Simulation summary

ZrTiTa2Ir4Si4 [Pm] was studied in DFT (PBE), where its volume of the unit cell equals 182.2 Å³, its number of formula units Z equals 1 and its volume per atom equals 15.19 Å³.
Y8C3O [R-3m] was studied in rev-vdW-DF2, where its volume of the unit cell (hexagonal axes) equals 780.8 Å³, its number of formula units Z equals 3 and its volume per atom equals 21.69 Å³.